Calculated properties

1. HgMn2GeO6 [R3]: r2SCAN unit cell volume (hexagonal axes, 30 atoms) 331.1 Å³, volume per atom 11.04 Å³
2. SnSiO4 [P2]: PBE cell volume 285.4 Å³, number of atoms in the cell 18, volume per atom 15.86 Å³
3. Ca4Au2BiP [P2/m]: PET-OMat-S (machine-learned potential) conventional cell volume (8 atoms) 203.2 Å³, volume per atom 25.40 Å³
4. Hf5Sn2Te3Se9 [Cm]: r²SCAN+rVV10 unit-cell volume 1062 Å³, number of atoms in the cell 38, volume per atom 27.94 Å³
5. InAl3As3Sb [P3m1]: PBEsol volume of the conventional unit cell (8 atoms) 205.2 Å³, volume per atom 25.65 Å³
6. SrRhO6I [P312]: SevenNet-l3i5 (machine-learned potential) unit cell volume (9 atoms) 131.5 Å³
7. NbTiPt2S8 [C2/m]: r²SCAN+rVV10 conventional cell volume 465.4 Å³, number of formula units Z 2
8. Sn3SiO8 [P2]: r2SCAN unit cell volume 128.7 Å³, number of atoms in the cell 12
9. Mg2InN [P63/mmc]: PET-MAD-S 1.6 (machine-learned potential) cell volume 133.2 Å³, number of formula units Z 2
10. LaRhS3 [Pnma]: PBE conventional cell volume 401.2 Å³, number of formula units Z 4, volume per atom 20.06 Å³
11. CO2 [I-42d]: PET-MAD-S 1.6+D3(BJ) (machine-learned potential) unit cell volume 89.92 Å³, number of atoms in the cell 12
12. W3MoS8 [P-6m2]: LDA unit cell volume 205.9 Å³, number of formula units Z 1, volume per atom 17.15 Å³